Computed values

According to r2SCAN+U, Co2Ge3O8 (Pmn2_1, #31) (remark: the magnetic order is undecided) has a maximum magnetic moment on an individual atom of 2.61 Bohr magnetons, a μ_0M_s of 0.00 T and a lowest energy among non-FM spin configurations, referenced to FM of -4 meV per magnetic atom.
According to r2SCAN+U and HSE06, RuFeSr2O6 (C2/m, #12) has a highest polar LO phonon frequency of 759 cm^-1.
According to WC, Bi2Se3 (P21/m) has a frequency of the lowest Γ-point optical mode (negative values denote imaginary frequencies) of 35.28 cm^-1.
Measurements on LaF3 (P-3c1) find a formation enthalpy of -1700 kJ/mol, or -4.405 eV/atom. At the HSE06+D3 level, LaF3 (P63/mmc) shows an E_f of -4.37 eV per atom.
According to r2SCAN meta-GGA, a (010)-oriented surface of Pt2Fe (Cmcm, #63) (terminated by Fe over Pt) has a workfunction of 4.79 eV.
According to r2SCAN+rVV10, Y6Sb3PSe2 (C2/m, #12) has a σ_abs/V for a small spherical nanoparticle in water at λ = 400–700 nm of 11 μm²/μm³ and a σ_abs/V for a small spherical nanoparticle in water at λ = 700–1350 nm of 12 μm²/μm³.
At the r2SCAN meta-GGA level, Pd3Mg9Y (C2/m, #12) shows a nearest-neighbour Mg–Pd distance of 2.73 Å and a nearest-neighbour Y–Mg distance of 3.27 Å.
According to r2SCAN+U, a randomly substituted solid solution of SrGe0.25V0.75O3 (Pm-3m, #221) has an average sphere-integrated spin moment magnitude per V atom of 0.80 Bohr magnetons.
At the HSE06 hybrid DFT level, U3BaK4O12 (Im-3m, #229) shows a calculated width of the largest electronic gap close to E_F of 3.901 eV and a calculated energy of the lowest unoccupied state relative to the highest occupied state of 3.901 eV.
According to r2SCAN+rVV10 with HSE06 band edges, ε-GaSe(0001) on rhombohedral UO2F2(0001) has a VBM of the film relative to the substrate of 3.53 eV and a CBM of the film relative to the substrate of 1.00 eV.
According to r2SCAN, from the optical spectrum, CuSn4S8 (F-43m) has a Drude plasma energy ħω_p of 2.62 eV.
At the r2SCAN+rVV10 level, Pd3Te8 (R-3, #148) shows an average volume per atom of 25.2 Å^3/atom.
According to MACE-MPA-0 (machine-learned potential), AlGaBaSe4 (P4/nbm, #125) (biaxially strained by +1.5% in the (001) plane) has a frequency of the lowest Γ-point optical mode (negative values denote imaginary frequencies) of 35.01 cm^-1.
At the r2SCAN meta-GGA level, CsAuNH3 (C2/c, #15) shows an incompressibility of 14 GPa.
According to r2SCAN+rVV10, Sn2La6ON (Fm-3m, #225) has an ε_2^inter(0.5 eV) of 27, an ε_2^inter(0.75 eV) of 21, an ε_2^inter(1 eV) of 13, an ε_2^inter(1.25 eV) of 20, an ε_2^inter(1.5 eV) of 12 and an ε_2^inter(2 eV) of 14.
According to r2SCAN with spin–orbit coupling, RhMn2Ge (F-43m, #216) has a m_L(Rh) with spins along the a direction of -0.008 Bohr magnetons.